Computed values

compound	space group	theory	result
NiNb2O6	Pbcn	PBEsol+U	electronic permittivity 5.73; ionic permittivity 18.2; refractive index 2.39; birefringence 0.132; reflectance below the gap 0.169; electronic polarisability 14.6 Å³ per formula unit
CsYCdSe3	Cmcm	HSE06	electronic permittivity 4.96; refractive index 2.23; birefringence 0.300; reflectance below the gap 0.144; electronic polarisability 25.3 Å³ per formula unit